[r2SCAN+U] cubic Fe4Ac3LaO12 [#204]: density = 8.20 g/cm³, energy above competing phases = 24 meV/atom
[HSE06, on the structure from r2SCAN] BaMgF4 [Cmc21]: electronic permittivity in HSE06 = 2.17